Computed values

EAM (force field) predicts that Ti5Co4Al in P4/mmm (-3% biaxial strain in the (110) plane) (remark: doubtful: it relaxed to a cell whose proportions differ from the given one's by over 8%) has a volume of 14.4 Å³/atom. DFT-r2SCAN predicts that V12CoGe3 in Pmmm has a states at the Fermi level of 1.04 per eV per atom.